First-principles data

compound	space group	functional	remark	magnetocrystalline anisotropy (positive for an easy axis) [meV/atom]
tetragonal MoCrPt6	P4/mmm	DFT-PBEsol	doubtful	0.080